Calculations on Pt<sub>4</sub>Ga<sub>7</sub> (Fd-3m, No. 227) with r²SCAN yield a shear modulus of 15 GPa and a Young's modulus of 44 GPa.
Calculations on BaRh(BO<sub>3</sub>)<sub>2</sub> (R-3, No. 148) with r²SCAN yield a mean phonon frequency of 498 cm-1, a Debye temperature of the mean phonon frequency of 955 K, a widest phonon gap of 188 cm-1, a zero point energy of 92.6 meV/atom and an isochoric specific heat at 298 K of 0.452 J/(g K).
With HSE06, we obtain for higher manganese silicide Mn<sub>4</sub>Si<sub>7</sub> an electronic permittivity of 26.6, a refractive index of 5.16, a birefringence of 0.338, a reflectance below the gap of 0.456 and an electronic polarisability of 27.4 Å³ per formula unit.
Calculations on SrPd<sub>2</sub>O<sub>4</sub> (I4<sub>1</sub>/a, No. 88) with r²SCAN yield a states at the Fermi level of 0.34 per eV per atom.
With AM05, we obtain for Mg<sub>2</sub>AgGaTe<sub>3</sub>Se (Cm, No. 8) (Cm chemical order, 50% hetero-pairs) (remark: doubtful: it includes the strain energy of another functional's geometry) an energy relative to the Cm order with 67% unlike pairs of 14.95 meV/atom.
With r²SCAN, we obtain for Cu8Zn2Ga (Immm) a permittivity at 633 nm (ε1) of -15 and a permittivity at 633 nm (ε2) of 5.2.
Calculations on an isolated sheet of AsSe<sub>2</sub> (C2/m, No. 12) (5-layer stack) with HSE06+D3 yield a cleavage energy of 0.26 J/m2.
With r2SCAN+rVV10 with HSE06 band edges, we obtain for Si<sub>2</sub>N<sub>2</sub>O(110) with a MoSi<sub>2</sub>(001) overlayer (remark: this method failed a lab check: a barrier's change between two metals on one substrate) an electron barrier of 3.76 eV and a hole barrier of 2.89 eV.
Calculations on Ca<sub>2</sub>MnPt<sub>7</sub>P<sub>3</sub> (I-4m2, No. 119) with r²SCAN yield a mean Bader basin volume (Ca) of 12.2 Å³, a mean Bader basin volume (Mn) of 10.2 Å³, a mean Bader basin volume (Pt) of 19.9 Å³ and a mean Bader basin volume (P) of 14.7 Å³.
With r²SCAN, we obtain for IrZn<sub>2</sub> (Cmcm, No. 63) a nearest neighbours (Zn–Zn) of 2.61 Å and a nearest neighbours (Ir–Zn) of 2.62 Å.
Calculations on Cs<sub>4</sub>CdZnGe<sub>2</sub> (C2/m, No. 12) ((001) plane strained biaxially by -3%) with GGA-PBEsol yield a volume of 37.0 Å³/atom.
Calculations on SrNi9P5 (P63/mmc) with r²SCAN yield a net moment of 0.00 μB/atom.
With r²SCAN, we obtain for the (0001) Ga<sub>2</sub>Ti<sub>4</sub>N<sub>3</sub> surface (R-3m, No. 166) a surface energy of 1.39 J/m2.
With rVV10, we obtain for W<sub>3</sub>MoS<sub>2</sub>Se<sub>6</sub> (P3m1, No. 156) ((0001) plane strained biaxially by +1.5%) a lowest optical phonon at the zone centre (negative if imaginary) of 15.23 cm⁻¹.
Calculations on LaCuSnS<sub>3</sub> (P2<sub>1</sub>/m, No. 11) with HSEsol yield a theoretical band gap of 1.89 eV.
With r2SCAN + spin-orbit coupling, we obtain for positive charge carriers (holes) in Li<sub>2</sub>PdO<sub>2</sub> (Immm, No. 71) a Seebeck coefficient at 300 K (doping 1e+18 per cm³) of 737 μV/K, a Seebeck coefficient at 300 K (doping 1e+19 per cm³) of 539 μV/K, a Seebeck coefficient at 300 K (doping 1e+20 per cm³) of 342 μV/K and a Seebeck coefficient at 300 K (doping 1e+21 per cm³) of 158 μV/K.